First-principles data

1. amorphous Hf₀.₅Sc₀.₅O₁.₅N₀.₁₇/4H-SiC stack: DFT-r2SCAN (remark: a learned potential made the glass) dielectric film density 6.571 g/cc, electronic dielectric constant of the gate insulator 4.363
2. amorphous Y₀.₅Zr₀.₅O₁.₅N₀.₁₇/GaN stack: DFT-r2SCAN (remark: a learned potential made the glass) dielectric film density 5.095 g/cc, electronic dielectric constant of the gate insulator 4.337